At the r2SCAN level, monoclinic Co2Pt [C2/m, monoclinic] shows a magnetic moment per formula unit of 4.3 μB.
According to r2SCAN, rhombohedral U2AsS [R-3m, rhombohedral] has a total magnetic moment of 5.42 μB per formula unit.
According to r2SCAN, cubic Nb7C8 [Fm-3m, cubic] has a magnetic moment of 0.00 μB/formula unit.
At the r2SCAN level, rhombohedral EuSc4S5 [R-3m, rhombohedral] (remark: the magnetic order is undecided) shows a magnetic moment per formula unit of 0.00 μB.
According to r2SCAN, orthorhombic TiRhIr [Pnma, orthorhombic] has a net magnetic moment of 0.00 μB/formula unit.
At the r2SCAN level, orthorhombic zinc imide (ZnNH) [Pmn21, orthorhombic] shows a total spin moment of 0.00 μB/formula unit.
According to RPBE, TiMn5Sn2 [Amm2] (remark: doubtful; another spin order may be lower) has a magnetic moment of 9.89 μB per formula unit.
At the r2SCAN+U+rVV10 level, triclinic KAg2VBr6 [P1, triclinic] shows a magnetic moment per formula unit of 2.0 μB.